InBN$_2$ (Pmm2) / r²SCAN+D3(BJ) / unit cell volume 215.2 Å³ / number of formula units Z 4
Hg$_2$Mg$_2$Se$_3$Te (P$\bar{4}$m2) / HSE06 hybrid DFT / unit cell volume 233.9 Å³ / number of atoms in the cell 8
RbKO (R$\bar{3}$m) / r²SCAN+rVV10 / unit cell volume (hexagonal axes) 415.1 Å³ / number of atoms in the cell 18
LiNbPtZn (F-43m) / DFT (PBEsol) / unit cell volume 228.1 Å³ / number of atoms in the cell 16
Ni3Pd3InSn (Pmm2) / DFT (PBEsol) / unit cell volume (8 atoms) 122.8 Å³
B3 aluminum phosphide / optB88-vdW / unit cell volume (Z = 4) 169.8 Å³ / volume per atom 21.23 Å³
tetragonal thallium indium ditelluride (I4/mcm) / r²SCAN+rVV10 / unit cell volume 524.6 Å³ / number of formula units Z 4 / volume per atom 32.79 Å³
tungsten monoboride (WB) (P2$_1$/m) / MACE-MPA-0 (machine-learned potential) / unit cell volume (4 atoms) 41.76 Å³ / volume per atom 10.44 Å³
MgZn2O3 (P3m1) / rigid-ion Morse (force field) / unit cell volume (12 atoms) 141.3 Å³
iron metagermanate (FeGeO$_3$) (P$\bar{1}$) / r2SCAN meta-GGA / unit cell volume (Z = 2) 101.0 Å³
In6TeSeF14 (Cm) / SevenNet-0+D3(BJ) (machine-learned potential) / unit cell volume (44 atoms) 971.7 Å³
KSb$_5$S$_8$ (Pc) / MS2 / unit cell volume 1472 Å³ / number of atoms in the cell 56
ordered CdS$_{0.6}$Se$_{0.4}$ (Immm) / DFT (PBEsol) / unit cell volume (20 atoms) 414.0 Å³
RbCsO (F$\bar{4}$3m) / SevenNet-0 (machine-learned potential) / unit cell volume 358.4 Å³ / number of atoms in the cell 12
CoAl3 (P4/mmm) / DFT-LDA / unit cell volume 54.05 Å³ / number of formula units Z 1
YSc$_2$InN$_4$ (I4/mmm) / PET-MAD-S 1.6+D3(BJ) (machine-learned potential) / unit cell volume (16 atoms) 199.0 Å³
AlB2-type niobium diboride / r2SCAN meta-GGA / unit cell volume (3 atoms) 27.68 Å³ / volume per atom 9.226 Å³
cobalt digermanide (CoGe$_2$) (Pnnm) / r2SCAN meta-GGA / unit cell volume 89.82 Å³ / number of formula units Z 2
ThIr2 (Fd-3m) / r2SCAN meta-GGA / unit cell volume (Z = 8) 452.1 Å³
Y$_2$ThCo (Pnma) / r2SCAN meta-GGA / unit cell volume (Z = 4) 429.3 Å³
Li$_2$AgTl (Fm$\bar{3}$m) / DFT (PBE) / unit cell volume (16 atoms) 289.1 Å³
Pb$_3$HgSe$_4$ (R$\bar{3}$m) / GFN1-xTB (tight binding) / unit cell volume (hexagonal axes) 605.0 Å³ / number of atoms in the cell 24 / volume per atom 25.21 Å³
Ca$_5$P$_8$ (C2/m) / r2SCAN meta-GGA / unit cell volume (26 atoms) 585.0 Å³ / volume per atom 22.50 Å³
MgCdTe2 (P3m1) / PET-OMAD-S (machine-learned potential) / unit cell volume 135.2 Å³ / number of formula units Z 1
CaAl4O7 (C2/c) / optB86b-vdW / unit cell volume 602.4 Å³ / number of atoms in the cell 48
Rb$_3$NiO$_2$(O$_2$)$_2$ (C2/c) / r²SCAN+U / unit cell volume (Z = 4) 803.2 Å³
ordered Cs$_{0.75}$Rb$_{0.25}$I (Cmmm) / r2SCAN meta-GGA / unit cell volume 911.4 Å³ / number of atoms in the cell 16 / volume per atom 56.96 Å³
VCrB$_4$ (Immm) / MACE-MPA-0 (machine-learned potential) / unit cell volume (Z = 2) 91.42 Å³
Ca$_4$YTe$_5$ (I4/mmm) / r²SCAN+rVV10 / unit cell volume 621.6 Å³ / number of atoms in the cell 20
BiRhF$_6$ (R$\bar{3}$) / r2SCAN meta-GGA (remark: doubtful: it relaxed to a cell whose proportions differ from the given one's by over 8%) / unit cell volume (hexagonal axes) 351.0 Å³ / number of formula units Z 3
indium oxide (In$_2$O$_3$) (Fdd2) / PET-OMat-S (machine-learned potential) / unit cell volume 511.7 Å³ / number of atoms in the cell 40
WPd3 (P63/mmc) / r2SCAN meta-GGA / unit cell volume 118.9 Å³ / number of atoms in the cell 8